Calculated properties

According to GGA-PBEsol, Fe2Ni12GaGe (space group I4/mmm, #139) (remark: another spin order may be lower) has a total spin moment of 10.98 μB per formula unit. According to r²SCAN, Na2ZrTeO6 (space group P21/c) has a magnetic moment of 0.00 μB/formula unit. According to r²SCAN, Fe5O8 (space group C2/m, #12) has a total magnetic moment of 0.00 μB per formula unit. According to r²SCAN, VMnFe4Si2 (space group R-3m, #166) has a net magnetic moment of 4.0 μB/formula unit. According to HSE06, PtPdNiAl (space group Pmmm, #47) has a total spin moment of 0.94 μB/formula unit. At the r²SCAN level, Ag2PbGaF8 (space group P2/m, #10) shows a net magnetic moment of 0.00 μB/formula unit. At the r2SCAN+rVV10 level, GeTe3 (space group P-3m1, #164) shows a net moment per formula unit of 0.00 μB. At the LDA level, Fe5CdO8 (space group F-43m, #216) (remark: another spin order may be lower) shows a magnetic moment per formula unit of 13.21 μB. According to r²SCAN, NiMn2FeO6 (space group R3, #146) has a total spin moment of 14.0 μB per formula unit. According to HSE06, Co2FeGa (space group Fm-3m, #225) has a total spin moment of 5.47 μB/formula unit. At the r2SCAN+rVV10 level, DyMg3 (space group Fm-3m, #225) (remark: 4f moments left out) shows a total magnetic moment of 0.00 μB per formula unit. According to r2SCAN+rVV10, ZnInTe (space group P-3m1) has a total spin moment of 0.00 μB per formula unit. According to r2SCAN+U, CoMn3O4 (space group I-42m, #121) has a net magnetic moment of 2.0 μB per formula unit. According to GGA-PBEsol, Fe2Co7Ni (space group P3m1, #156) (remark: another spin order may be lower) has a total magnetic moment of 16.73 μB per formula unit. At the r2SCAN+rVV10 level, BaLa4Y3Sb3Te5 (space group P4/mmm) shows a net moment per formula unit of 0.00 μB. At the r2SCAN+rVV10 level, chalcopyrite CuBS2 shows a total magnetic moment of 0.00 μB/formula unit. According to r2SCAN+rVV10, PbGa2I6 (space group R3) has a net moment of 0.00 μB/formula unit. At the r2SCAN+rVV10 level, Ga2TeSe (space group P6_3mc, #186) shows a magnetic moment of 0.00 μB/formula unit. According to r²SCAN, Y4Bi3O6F9 (space group Pc) has a total spin moment per formula unit of 0.00 μB. At the r2SCANh level, anosovite-type tritantalum pentanitride shows a total spin moment of 0.00 μB per formula unit. According to r²SCAN, Zr5N6 (space group C2/m, #12) has a total spin moment per formula unit of 0.00 μB. According to r²SCAN, Lu2Co2Ga (space group Immm, #71) has a magnetic moment of 0.00 μB/formula unit. At the r²SCAN level, Zr3W2C4 (space group P-3m1, #164) shows a net moment of 0.00 μB/formula unit. At the r2SCAN+U level, Tl3NiMn2F9 (space group P-3m1, #164) shows a total magnetic moment of 0.00 μB/formula unit. At the r²SCAN level, thiospinel CuIr2S4 shows a magnetic moment of 0.00 μB per formula unit. At the HSE06 level, Y2PdMn3Ga4 (space group P-4m2, #115) (remark: another spin order may be lower) shows a total spin moment per formula unit of 12.36 μB. According to GGA-PBE, Mn2CuSi2 (space group Pmma, #51) has a magnetic moment of 0.00 μB/formula unit. According to r2SCAN+U, MgFe2PdO6 (space group R3, #146) has a magnetic moment per formula unit of 0.00 μB. According to r²SCAN, Li7Si2B18 (space group Amm2, #38) has a M_tot per f.u. of 0.00 μ_B. At the r²SCAN level, KIr3O6 (space group P6_3/m, #176) (remark: the magnetic order is undecided) shows a total spin moment of 0.65 μB per formula unit. According to r2SCAN+rVV10, Rb5GdO4 (space group Pmmn, #59) has a net magnetic moment of 7.0 μB per formula unit. At the r²SCAN level, PbCr5Se8 (space group C2/m) shows a magnetic moment of 15.22 μB per formula unit.